Calculated properties

FeCrF5 (P-1)
functional: r²SCAN+U
average Bader charge of Fe: 1.63 e
average Bader charge of Cr: 2.09 e
average Bader charge of F: -0.75 e

tetragonal Rb₃Hg₂F₇ (I4/mmm, #139)
functional: r²SCAN
average Bader charge of Rb: 0.91 e
average Bader charge of Hg: 1.30 e
average Bader charge of F: -0.76 e

hexagonal Ti₆PtTe₂ (P6̄2m, #189)
functional: r²SCAN
average Bader charge of Ti: 1.06 e
average Bader charge of Pt: -2.72 e
average Bader charge of Te: -1.82 e

Hf3Ni2Cu4 (P-62m)
functional: r²SCAN
average Bader charge of Hf: 1.62 e
average Bader charge of Ni: -1.30 e
average Bader charge of Cu: -0.56 e